Calculations on the magnesium zinc selenide Mg3ZnSe4 in P-43m, #215 with PBEsol yield a relative permittivity ε_r (electronic contribution, averaged over directions) of 5.298, an isotropically averaged linear thermal expansion coefficient (TEC) at 300 K of 5.190 ×10⁻⁶ K⁻¹, a Grüneisen coefficient at a temperature of 300 K of 0.528, an isobaric heat capacity at 300 K of 185.60 J/(mol K), an entropy (298.15 K) of 272.24 J/(mol K) and a zero-frequency electronic refractive index (directional average) of 2.302.
With PBEsol, quasi-harmonic to first order, at constant pressure, with the electrons' part, if any, we obtain for ErTl3 intermetallic in Pm-3m, #221 a constant-pressure heat capacity at 300 K calculated with PBEsol of 104.4 J/(mol K).